DFT results

According to revPBE+U, CuGaO2 (space group R3m) has a unit-cell volume (hexagonal axes) of 156.4 Å³, a number of formula units Z of 3 and a volume per atom of 13.03 Å³. According to r2SCAN, Au2CuSn (space group Fm-3m) has a unit-cell volume (16 atoms) of 283.8 Å³. At the r2SCAN level, Fe2Pd5 (space group C2/c) shows a unit-cell volume (28 atoms) of 402.9 Å³. According to PBEsol, SnMgO2 (space group P21/m) has a unit-cell volume (8 atoms) of 127.2 Å³. At the r2SCAN+rVV10 level, HfS2 (space group R-3m) shows a unit-cell volume (hexagonal axes) of 204.8 Å³ and a number of formula units Z of 3. According to vdW-DF-cx, Zr2WRh (space group P4/mmm) has a unit-cell volume of 71.10 Å³ and a number of formula units Z of 1. At the CHGNet 0.3.0 (machine-learned potential) level, NiSc2SnO6 (space group P-6m2) shows a unit-cell volume (Z = 1) of 123.7 Å³ and a volume per atom of 12.37 Å³. According to r2SCAN+rVV10, Na6MgTi3Si2O8(PO4)4 (space group P1) has a unit-cell volume (40 atoms) of 475.6 Å³. According to HSEsol, SrY2Se4 (space group C2/m) has a unit-cell volume of 418.2 Å³ and a number of atoms in the cell of 14. At the HISS+SOC level, HfAuPtZn (space group F-43m) shows a unit-cell volume of 269.4 Å³, a number of atoms in the cell of 16 and a volume per atom of 16.84 Å³. According to r2SCAN+U, CrF3 (space group R-3) has a unit-cell volume (hexagonal axes) of 313.4 Å³ and a number of atoms in the cell of 24. At the SevenNet-0 (machine-learned potential) level, In3GaN4 (space group P3m1) shows a unit-cell volume of 119.9 Å³ and a number of formula units Z of 1. At the WC level, BaSrHf2O6 (space group Fm-3m) shows a unit-cell volume (40 atoms) of 568.4 Å³. At the PET-OMat-S (machine-learned potential) level, HgS (space group P42/mnm) shows a unit-cell volume of 227.3 Å³ and a number of atoms in the cell of 8. According to HSE06, YNiSi2 (space group R-3m) has a unit-cell volume (hexagonal axes, 12 atoms) of 196.3 Å³. At the r2SCAN+rVV10 level, LiAuI2 (space group R-3m) shows a unit-cell volume (hexagonal axes) of 394.9 Å³, a number of atoms in the cell of 12 and a volume per atom of 32.91 Å³.